First-principles data

When scheelite-type BaMoO4 (I41/a) is calculated with HSE, the total magnetic moment is 0.00 μB/formula unit.
We ran PBEsol+SOC on MnFeGe2 (P4/mmm) (remark: other calculations of this phase find no net moment) and found that its magnetic moment per formula unit is 0.68 μB.
When Fe2Sb (P4/nmm) is calculated with HSE03 (remark: other calculations of this phase find no net moment), the net magnetic moment is 5.92 μB/formula unit.
When InGa3 (Cmcm) is calculated with r²SCAN+rVV10, the net magnetic moment is 0.00 μB per formula unit.
We ran r²SCAN+rVV10 on BaV2S5 (Pmmn) and found that its total magnetic moment is 0.00 μB/formula unit.
When BaMgAl (C2/m) is calculated with r²SCAN, the magnetic moment is 0.4 μB/formula unit.
When PbIn2Zr2S4 (P-3m1) is calculated with r²SCAN+rVV10, the magnetic moment is 0.00 μB/formula unit.
We ran HSE on CuCd2InS4 (Cm) and found that its total magnetic moment per formula unit is 0.00 μB.
We ran r²SCAN+rVV10 on Cd4TeSe3 (R3m) and found that its magnetic moment is 0.00 μB/formula unit.
We ran MS2 on MnSeO3 (Pnma) (remark: not the ground state) and found that its magnetic moment is 5.0 μB/formula unit.
When I-copper tungsten sulfide is calculated with HSE06+D3, the net moment is 0.00 μB/formula unit.
When Hg3BeS4 (I-42m) is calculated with r²SCAN, the net magnetic moment is 0.00 μB/formula unit.
We ran GGA-PBEsol on BaPbMnO4 (I4mm) (remark: doubtful: it relaxed to a cell whose proportions differ from the given one's by over 8%) and found that its total magnetization is 0.00 μB per formula unit.
We ran r²SCAN+U on AgFe2OF5 (Pmma) and found that its total spin moment is 0.00 μB/formula unit.
We ran r²SCAN+rVV10 on Ta3SeBr7 (P3m1) and found that its magnetic moment per formula unit is 0.00 μB.
We ran r²SCAN+U on Mg6CrVO8 (P4/mmm) and found that its net magnetic moment is 1.00 μB per formula unit.
When CuPN2 (I-42d) is calculated with r²SCAN+rVV10, the magnetic moment is 0.00 μB/formula unit.
We ran r²SCAN+rVV10 on In2HSe3I (Cm) and found that its magnetic moment per formula unit is 0.00 μB.
We ran r²SCAN+U on Na2VHO2 (C2/m) and found that its net magnetic moment is 0.00 μB/formula unit.
When MgB9N (R-3m) is calculated with HSE, the total magnetic moment per formula unit is 0.00 μB.
When CdSb2O6 (P-31m) is calculated with r²SCAN, the net magnetic moment is 0.00 μB per formula unit.
When FePt6Au (I4/mmm) is calculated with GGA-PBEsol, the magnetic moment is 0.00 μB per formula unit.
We ran r²SCAN on ScZr2NbZn8 (R3m) and found that its magnetic moment is 0.00 μB/formula unit.
We ran r²SCAN on Ca2(O2)(OH)2 (C2/m) and found that its total spin moment per formula unit is 0.00 μB.
When LiCuMgCl4 (Imma) is calculated with r²SCAN+rVV10, the total magnetization is 0.00 μB per formula unit.
When Sc3Te3Se (I4_132) is calculated with r²SCAN, the total spin moment per formula unit is 0.00 μB.
When SrEu9Si6 (I4/m) is calculated with PBE+U (remark: another spin order may be lower), the magnetic moment per formula unit is 63.87 μB.
We ran r²SCAN on Sr2MnGaO5 (Cmc21) and found that its magnetic moment per formula unit is 0.00 μB.
When Li3LaSb2 (P-3m1) is calculated with r²SCAN+rVV10, the total spin moment per formula unit is 0.00 μB.
We ran r²SCAN+rVV10 on K2Ag2SnS4 (Fddd) and found that its net moment per formula unit is 0.00 μB.
When SrO2 (C2/c) is calculated with HSE, the net magnetic moment is 0.00 μB per formula unit.
We ran r²SCAN on ScMgAu2 (Fm-3m) and found that its magnetic moment per formula unit is 0.00 μB.